Computed values

compound & symmetry & case & theory & remark & result \\
\hline
ilmenite NiTiO$_3$(11-20) slab & - & thickness t = 10.0 Å & r2SCAN & not the ground state & highest spin magnetic moment among all atomic sites 1.665 Bohr magnetons \\
C4 Co1 Hg1 N4 S1 Se3 & P1 & using the CdHgC$_4$N$_4$Se$_3$S cell parameters & PBEsol & - & highest spin magnetic moment among all atomic sites 2.267 Bohr magnetons \\
K2 Ni1 O2 S2 Sr2 & I4/mmm & using the Sr$_2$K$_2$NiO$_2$Se$_2$ cell parameters & HSE06 & - & highest spin magnetic moment among all atomic sites 1.760 Bohr magnetons \\
Ca1 Mg6 O8 V1 & P4/mmm & - & r2SCAN & - & highest spin magnetic moment among all atomic sites 2.375 Bohr magnetons \\
GdS2 & P21/c & (001) surface, 7.8 Å film & PBEsol & - & highest spin magnetic moment among all atomic sites 6.914 Bohr magnetons \\
Co1 S2 Zn1 & P-4m2 & - & HSE12s & - & highest spin magnetic moment among all atomic sites 2.636 Bohr magnetons \\
MnCr2SiSe6 & R3 & +2% biaxial strain in the (0001) plane & MS-PBEl & - & highest spin magnetic moment among all atomic sites 4.376 Bohr magnetons \\
KNiGaF6 & P312 & - & SCAN0 & - & highest spin magnetic moment among all atomic sites 1.824 Bohr magnetons; median optical excitation energy 21.33 eV \\